Computed values

Y3Bi2Cu4O6 (P-3m1) by DFT (r2SCAN) -> unit-cell volume (15 atoms) 258.0 Å³
cadmium orthosilicate (Cd2SiO4) (Pbam) by DFT (PBEsol) -> volume of the unit cell 151.9 Å³, number of formula units Z 2
ordered In0.5Ga0.5P (P3m1) by DFT (PBEsol) -> conventional cell volume (4 atoms) 90.73 Å³
Na4In3RuO8 (R-3m) by DFT (r2SCAN) -> cell volume (hexagonal axes, Z = 3) 576.5 Å³
diamond-cubic germanium by MS2 -> cell volume V 182.7 Å³, number of atoms in the cell 8
MoAl3 (Immm) by DFT (r2SCAN) -> volume of the unit cell (Z = 2) 119.5 Å³, volume per atom 14.94 Å³
Al3PSeS2 (Cm) by rev-vdW-DF2 -> cell volume V (14 atoms) 320.8 Å³, volume per atom 22.91 Å³
Sc3BTl (Pm-3m) by DFT (PBE) -> unit cell volume (5 atoms) 103.2 Å³
MgZn3Bi2Sb2N8 (P1) by DFT (r2SCAN) -> cell volume V 235.1 Å³, number of formula units Z 1, volume per atom 14.69 Å³
SrIrPdGa2 (I-4m2) by DFT (r2SCAN) -> unit cell volume (10 atoms) 194.4 Å³
CaCdSiS4 (Ama2) by r2SCAN+rVV10 -> unit cell volume 617.7 Å³, number of atoms in the cell 28
SrNi2Zn3 (Cmcm) by DFT (PBEsol) -> unit cell volume (Z = 4) 397.7 Å³
magnesium hydride (MgH2) (P-3m1) by DFT (r2SCAN) -> cell volume V (Z = 1) 36.09 Å³
CaHfV2O8 (I-4m2) by DFT (r2SCAN) -> cell volume V 299.0 Å³, number of formula units Z 2
Ga3AlN2Sb2 (Cm) by DFT (r2SCAN) -> unit-cell volume 299.0 Å³, number of formula units Z 2, volume per atom 18.69 Å³
TaCuS2 (P63mc) by DFT (PBE) -> volume of the unit cell 131.6 Å³, number of formula units Z 2
Mo15Se19 (P63/m) by DFT (r2SCAN) -> volume of the conventional unit cell (68 atoms) 1583 Å³
La2ZrN2S2 (P-6m2) by DFT (PBE) -> volume of the conventional unit cell 145.1 Å³, number of formula units Z 1
rocksalt yttrium mononitride by DFT (r2SCAN) -> unit cell volume 117.3 Å³, number of atoms in the cell 8, volume per atom 14.67 Å³
InGa2Sb3 (I-4m2) by revTPSS -> volume of the conventional unit cell (Z = 2) 369.7 Å³, volume per atom 30.81 Å³
thulium(III) telluride (Tm2Te3) (Fddd) by r2SCAN+rVV10 -> cell volume V 2641 Å³, number of atoms in the cell 80
CsGaSe2 (C2/c) by MACE-MPA-0 (machine-learned potential) -> conventional cell volume (16 atoms) 587.4 Å³
Y2Si3 (Imm2) by DFT (PBEsol) -> conventional cell volume 207.1 Å³, number of atoms in the cell 10
LaAlS3 (R-3c) by hybrid DFT (HSE06) -> unit-cell volume (hexagonal axes) 608.4 Å³, number of atoms in the cell 30